Computed values

Formula	Space group	Case	Theory	CIELAB a*	CIELAB b*	CIELAB chroma C*_ab	Solar absorptance of a flat surface [%]	Luminous transmittance in daylight (200 nm film) [%]	Hyperbolic bandwidth [eV]
rhombohedral N26 Sc20 Zr7	R3m, no. 160	wavelength: 555, thickness: 200	DFT-r2SCAN	21	-14	25	50	9	0.00